- Sr₃MgIr₈ (R3m, #160): r2SCAN width of hyperbolic range 0.00 eV, mean interband ε2 from 800 to 2500 nm 56
- BaRhPtBi₂ (P2₁/m, #11): r2SCAN+rVV10 width of hyperbolic range 0.01 eV, mean interband ε2 from 800 to 2500 nm 33
- Ba₂IrPt₃Sn₄ (P4̄m2, #115): r2SCAN width of hyperbolic range 0.00 eV, mean interband ε2 from 800 to 2500 nm 35
- Ti₂Ta₂In (I4/mmm, #139): r2SCAN width of hyperbolic range 0.00 eV, mean interband ε2 from 800 to 2500 nm 29
- Y3PdCu3 (Imm2): r2SCAN width of hyperbolic range 0.00 eV, mean interband ε2 from 800 to 2500 nm 44
- Ba2AuIn (P4/mmm): r2SCAN width of hyperbolic range 0.00 eV, mean interband ε2 from 800 to 2500 nm 34
- LaY₂Cu₄Ga₂ (C2/m, #12): r2SCAN width of hyperbolic range 0.00 eV, mean interband ε2 from 800 to 2500 nm 44
- Rh₆Pt (C2/m, #12): r2SCAN width of hyperbolic range 0.00 eV, mean interband ε2 from 800 to 2500 nm 62
- Sr₂RhPdIn₄ (Amm2, #38): r2SCAN width of hyperbolic range 0.00 eV, mean interband ε2 from 800 to 2500 nm 29
- PtCuSb (Cmce, #64): r2SCAN width of hyperbolic range 0.00 eV, mean interband ε2 from 800 to 2500 nm 54
- Ca2AgGa2 (C2/m): r2SCAN width of hyperbolic range 0.00 eV, mean interband ε2 from 800 to 2500 nm 32
- Ca5LaPt6 (Cmmm): r2SCAN width of hyperbolic range 0.00 eV, mean interband ε2 from 800 to 2500 nm 35
- ZnTe5 (Cmmm): r2SCAN+rVV10 width of hyperbolic range 0.00 eV, mean interband ε2 from 800 to 2500 nm 55
- Pd3Pt2Sb (Cmmm): r2SCAN width of hyperbolic range 0.00 eV, mean interband ε2 from 800 to 2500 nm 47
- Zr₄RuCu₃ (P4/mmm, #123): r2SCAN width of hyperbolic range 0.00 eV, mean interband ε2 from 800 to 2500 nm 40
- LiZr3Ir4 (I4/mmm): r2SCAN width of hyperbolic range 0.00 eV, mean interband ε2 from 800 to 2500 nm 33